We ran r2SCAN+U on NiScF5 (C2/c) (at 300 K) and found that its median heat-carrier speed in the most thermally conductive direction is 3.3 km s⁻¹ and its median lifetime of phonons carrying heat along the best-conducting direction is 2.0 ps.

When the potassium magnesium arsenide KMgAs (P4/nmm) (evaluated at temperature T = 300 K) is calculated with r2SCAN+rVV10, the median velocity of phonons carrying heat along the worst-conducting direction is 1.2 km s⁻¹ and the median lifetime of phonons carrying heat along the worst-conducting direction is 8.2 ps.

We ran r2SCAN meta-GGA on YCuW2O8 (P2/c) (at 300 K) and found that its median heat-carrier speed in the most thermally conductive direction is 1.7 km s⁻¹ and its median lifetime of phonons carrying heat along the best-conducting direction is 2.8 ps.

We ran r2SCAN+rVV10 on the manganese hafnium selenide MnHfSe4 (P2/m) (evaluated at temperature T = 300 K) and found that its median velocity of phonons carrying heat along the worst-conducting direction is 1.2 km s⁻¹ and its median lifetime of phonons carrying heat along the worst-conducting direction is 65 ps.

When SbSe2 (C2/m) (at 300 K) is calculated with r2SCAN+rVV10, the median heat-carrier speed in the most thermally conductive direction is 1.5 km s⁻¹ and the median lifetime of phonons carrying heat along the best-conducting direction is 6.8 ps.